Simulation summary

Formula, Symmetry, Theory, Transverse elastic wave velocity in the polycrystal [km/s], θD^el [K], expt.
Al5P2AsN2, #119, DFT (PBEsol), 4.356, 573.3, -
WScMg2S5O, #1, PET-OMAD-S (machine-learned potential), 3.059, 388.8, -
HfCu2Ba2SeS4, #12, DFT (PBEsol), 2.261, 267.5, -
Eu, #194, DFT (PBEsol), 1.356, 132.4, "Eu (Im-3m): transverse speed of sound = 1.237 km/s (293 K); Eu (bcc, Im-3m): Debye temperature = 127 K"
LaY3Sb3Bi, #71, MACE-MPA-0 (machine-learned potential), 2.261, 235.9, -
Nb2AsP, Pc, DFT (PBEsol), 3.811, 497.1, -
ordered Mg0.75Hg0.25Te0.75Se0.25, #160, DFT (r2SCAN), 1.747, 183.4, -
NbW, Cmmm, DFT (r2SCAN), 2.288, 299.9, -